formula & space group & system & method & result \\
\hline
InₓRh₁₋ₓN (x = 0.938) & P6₃mc & random solid solution & r2SCAN & site-averaged size of the atomic-sphere spin moment on rhodium 0.28 Bohr magnetons \\
Co₂Fe₀.₅Mn₀.₅Al & Fm3̄m & random solid solution & r2SCAN & site-averaged size of the atomic-sphere spin moment on cobalt 1.10 Bohr magnetons; site-averaged size of the atomic-sphere spin moment on iron 2.88 Bohr magnetons; site-averaged size of the atomic-sphere spin moment on manganese 2.99 Bohr magnetons; site-averaged size of the atomic-sphere spin moment on aluminum 0.10 Bohr magnetons \\
AlₓPd₁₋ₓF₃ (x = 0.75) & R3̄c & random solid solution & r2SCAN & site-averaged size of the atomic-sphere spin moment on palladium 0.64 Bohr magnetons \\
Ta₂V₀.₂₅Fe₀.₇₅O₆ & P4₂/mnm & random solid solution & r2SCAN+U & site-averaged size of the atomic-sphere spin moment on iron 3.49 Bohr magnetons; site-averaged size of the atomic-sphere spin moment on vanadium 2.15 Bohr magnetons \\
PtₓMo₁₋ₓS₂ (x = 0.762) & P3̄m1 & random solid solution & r2SCAN+rVV10 & site-averaged size of the atomic-sphere spin moment on molybdenum 0.51 Bohr magnetons \\
Co(Sn₁₋ₓTaₓ)₂ (x = 0.25) & I4/mcm & random solid solution & r2SCAN & site-averaged size of the atomic-sphere spin moment on cobalt 0.55 Bohr magnetons \\
GeₓFe₁₋ₓSe₂ (x = 0.938) & I4̄2d & random solid solution & r2SCAN+rVV10 & site-averaged size of the atomic-sphere spin moment on iron 3.20 Bohr magnetons \\
ZnₓMg₁₋ₓV₂O₄ (x = 0.875) & I4₁/a & random solid solution & r2SCAN+U & site-averaged size of the atomic-sphere spin moment on vanadium 1.50 Bohr magnetons \\
YTiₓCr₁₋ₓO₃ (x = 0.25) & Pnma & random solid solution & r2SCAN+U & site-averaged size of the atomic-sphere spin moment on chromium 2.38 Bohr magnetons; site-averaged size of the atomic-sphere spin moment on titanium 0.64 Bohr magnetons \\
GdₓBi₁₋ₓVO₄ (x = 0.875) & I4₁/amd & random solid solution & r2SCAN & site-averaged size of the atomic-sphere spin moment on gadolinium 6.88 Bohr magnetons \\
ZnVFeO₄ & Fd3̄m & random solid solution & r2SCAN+U & site-averaged size of the atomic-sphere spin moment on iron 3.99 Bohr magnetons; site-averaged size of the atomic-sphere spin moment on vanadium 1.51 Bohr magnetons; site-averaged size of the atomic-sphere spin moment on oxygen 0.10 Bohr magnetons \\